Simulation summary

[PET-MAD-S 1.6 (machine-learned potential)] Cu₅Al₄ (I4/mmm, No. 139): cell volume per atom = 13.0 Å³/atom
[EAM (force field)] L12 Pt₃Ag, +2% [110] uniaxial strain (remark: without LO-TO splitting): maximum zone-center phonon frequency (no LO-TO splitting) = 190 cm^-1
[DFT (r2SCAN)] ThCoGe (Pnma, No. 62): cell volume per atom = 19.2 Å³/atom
[DFT-PBEsol] Co2AgCu (Pmma): cell volume per atom = 12.3 Å³/atom
[HSE06+D3] Hf3PtS2Se6 (P2/m), -1% uniaxial strain along [010]: calculated band gap E_g = 0.86 eV
[DFT (r2SCAN)] CaYZn (I4mm, No. 107): reflectivity (450 nm) = 53 %, reflectivity (550 nm) = 60 %, reflectivity (633 nm) = 54 %, reflectivity (650 nm) = 57 %
[hybrid DFT (HSE06)] C₂₀H₂₆O₁₆Zn₂(11̄0) surface (P1̄, No. 2), CH₂O (out of CH₃O₂) termination above C₂H₂, from the bulk band edges: surface ionisation energy = 6.55 eV
[r2SCAN+rVV10] Sr₃IBr₅ (Cmmm, No. 65): energy above hull (E_hull) = 70 meV per atom, E_coh = 3.92 eV atom⁻¹, ρ_calc = 3.65 g/cm3, E_form (SOC) = -2.278 eV atom⁻¹
[DFT (r2SCAN)] RbNa2VO4 (I-42m): energy above hull (E_hull) = 8 meV per atom, E_coh = 4.72 eV atom⁻¹, ρ_calc = 3.27 g/cm3
[DFT-PBEsol] Ba₂MgH₆ (P3̄m1, No. 164): calculated band gap E_g = 2.67 eV
[r2SCAN+rVV10] PaNBr (R3̄m, No. 166): slope of E_g versus pressure = -18.5 meV/GPa, calculated hydrostatic deformation potential of the gap (dE_g/dlnV) = 0.70 eV, calculated derivative of the smallest direct gap with respect to ln V = 0.57 eV, inverse volume compressibility = 38.1 GPa
[PBEsol+SOC] LaPd (Pnma, No. 62), using the PuPd cell parameters: N(E) within ~0.2 eV of E_F = 0.744 states/eV per atom
[r2SCAN with spin–orbit coupling] CsRbGeTeS₂ (C2/m, No. 12): valence-band spin-splitting energy = 0.00 meV, valence-band spin-splitting constant = 0.00 eV Å, CB spin splitting = 0.00 meV, conduction-band spin-splitting coefficient α = 0.00 eV Å
[DFT (r2SCAN)] CuMgIn₄S₈ (R3m, No. 160): compression modulus = 75 GPa
[DFT (r2SCAN)] BaPd₂GaSb (P4/nmm, No. 129): E_f = -0.80 eV atom⁻¹
[HSE06+D3] Cu₂Ga₂Te₃Se (C2, No. 5): calculated E_g^dir = 1.51 eV, bandgap calculated with spin–orbit coupling (SOC) = 1.31 eV, ρ_calc = 6.07 g/cm3, energy relative to competing phases = 10 meV per atom
[r2SCAN+rVV10 shifted to the HSE06 gap] C9H6Cd2Cl3N7 (P21): photon energy hν at the 1 per micron onset of direct absorption = 4.30 eV, calculated absorption onset energy minus bandgap = 0.04 eV, photon energy hν at the 10 per micron onset of direct absorption = 4.36 eV, coefficient of direct absorption for 589 nm light = 0.00 per μm, limiting efficiency of a 0.5-micrometre-thick solar cell based on the direct absorption spectrum = 0.0 %
[DFT (r2SCAN)] CeAcPa2O8 (I-4m2): electric field gradient V_zz at Ac = 12.5 ×10²¹ V/m², EFG asymmetry parameter η at the Ac site = 0.17, electric field gradient V_zz at O = 1.74 ×10²¹ V/m², EFG asymmetry parameter η at the O site = 0.80, modulus of the oxygen nuclear quadrupole coupling e²Qq/h = 1.08 MHz, highest zero-field quadrupole resonance frequency of the O nuclei = 0.295 MHz
[DFT (r2SCAN)] Ti₄WCo₅ (P4/mmm, No. 123): reflectivity (450 nm) = 53 %, reflectivity (550 nm) = 49 %, reflectivity (633 nm) = 49 %, reflectivity (650 nm) = 49 %
[DFT (r2SCAN)] B₀.₈Hf₀.₂O₁.₆/gallium nitride interface (remark: a learned potential made the glass): gate insulator density ρ_ins = 3.179 g/cm3, optical dielectric constant of the insulator = 2.366
[r2SCAN+rVV10] C₁₁H₆As₂Fe₃O₉ (Cmc2₁, No. 36): number of electrons in occupied 3d states per Fe atom = 6.9, occupied Fe 3d band centre relative to the VBM = -1.83 eV, number of electrons in occupied 1s states per H atom = 0.6, occupied H 1s band centre relative to the VBM = -5.27 eV, number of electrons in occupied 2p states per C atom = 2.4, occupied C 2p band centre relative to the VBM = -5.59 eV
[r2SCAN+rVV10 with HSE06 band edges] Fm-3m Rh(100) on Cmce Ba2PdF6(100) (remark: this method failed a lab check: a barrier's change between two metals on one substrate): electron barrier height = 0.970 eV, hole barrier height = 3.05 eV
[r2SCAN+rVV10] KNaTl2Br8 (I-4): ΔE(VB1–VB2) = 0.00 eV
[DFT (r2SCAN)] Hf₆RhIn₂ (P6̄2m, No. 189): number of electrons in occupied 5p states per In atom = 2.5, E_F-referenced center of mass of the occupied In 5p partial DOS = -2.45 eV
[DFT (r2SCAN)] Ge₆S₂SeTe₃ (C2/m, No. 12): calculated band gap E_g = 0.28 eV
[r2SCAN with spin–orbit coupling] C₁₈H₂₀N₄ (P1̄, No. 2): valence-band spin-splitting energy = 0.00 meV, valence-band spin-splitting constant = 0.00 eV Å, CB spin splitting = 0.00 meV, conduction-band spin-splitting coefficient α = 0.00 eV Å
[DFT (r2SCAN)] PaPu2ZrN4 (P2/m): minimum Zr–N interatomic distance = 2.27 Å, minimum Pa–N interatomic distance = 2.36 Å, minimum Pu–N interatomic distance = 2.50 Å
[DFT (r2SCAN)] CoNi₂ (Immm, No. 71): Co RMS displacement per axis at 0 K = 0.039 Å, Ni RMS displacement per axis at 0 K = 0.039 Å
[r2SCAN with spin–orbit coupling] BaGa₂Sb₂O₇ (R32, No. 155), p-type carriers: highest power factor normalised by the relaxation time at 300 K = 13 ×10¹⁰ W/(m K² s), highest power factor normalised by the relaxation time at 600 K = 23 ×10¹⁰ W/(m K² s), highest power factor normalised by the relaxation time at 900 K = 25 ×10¹⁰ W/(m K² s)
[DFT (r2SCAN)] Mn₂AlN (P6₃/mmc, No. 194): maximum local magnetic moment = 2.78 μB, μ_0M = 0.00 T, Fermi-level spin polarization magnitude = 0.00 %, magnetic energy difference ΔE = E_other − E_FM (lowest-energy other order) = -176 meV per magnetic atom
[DFT (LDA)] A-site-ordered perovskite NaCu₃V₄O₁₂, cadmium-for-copper substitution, 1 out of 6 (remark: doubtful: the cells may differ in a second way, such as a distortion that only some of them made, so their differences needn't come from the stated change): N(E) within ~0.4 eV of E_F = 0.302 states/eV per atom
[DFT (r2SCAN)] GdTb(PO₄)₂ (I4̄m2, No. 119) (remark: 4f levels left out): energy above hull (E_hull) = 1 meV per atom, ρ_calc = 5.72 g/cm3, total magnetization excluding the 4f moments of terbium = 7 μB per formula unit